C15 HfCo2 [Fd-3m, No. 227] was studied in r²SCAN+D3, where its site-resolved spin magnetic moment of Hf equals 0.27 Bohr magnetons and its site-resolved spin magnetic moment of Co equals 1.32 Bohr magnetons.